Calculated properties

vanadium ditelluride (space group Pa-3) was studied in r2SCAN, where its total magnetic moment per formula unit equals 3.0 μB.
L21 Co2TaGa was studied in r2SCAN, where its total magnetic moment per formula unit equals 2.0 μB.
PtTiF4 (space group P-1) was studied in r²SCAN+U (remark: the magnetic order is undecided), where its total spin moment equals 0.15 μB per formula unit.
Within LDA, TaFeIrAl (space group F-43m) (remark: other calculations of this phase find no net moment) is found to have a net moment of 0.95 μB/formula unit.
Within r2SCAN, Al1 La1 Si2 (space group P-3m1) is found to have a total magnetic moment of 0.00 μB per formula unit.
Within r2SCAN, PdAsP (space group Cc) is found to have a net magnetic moment of 0.00 μB per formula unit.
Fe1 Mg1 O3 (space group R3) was studied in r2SCAN, where its magnetic moment equals 0.00 μB per formula unit.
Ba2 Pd1 Sn6 (space group Amm2) was studied in r2SCAN, where its net moment equals 0.00 μB/formula unit.
Within r²SCAN+U, γ-lithium iron(III) oxide is found to have a total magnetic moment of 0.00 μB per formula unit.
Within r2SCAN, MgNb4Ru5 (space group P4/mmm) is found to have a magnetic moment of 0.85 μB per formula unit.
Within rMGGAC, CaMn3O6 (space group R3) (remark: other calculations of this phase find no net moment) is found to have a total spin moment of 1.0 μB per formula unit.
Within r²SCAN+rVV10, FeAlO2(OH)2 (space group Pm) is found to have a net magnetic moment per f.u. of 0.00 μB.